[HSE06, with r2SCAN's spin-orbit correction] MgInGaTe2Se2 in C2, wavelength: 430, thickness: 400, diameter: 20, bias: 0.8, gap: HSE06, bands: semilocal: theoretical band gap in the photodiode = 1.85 eV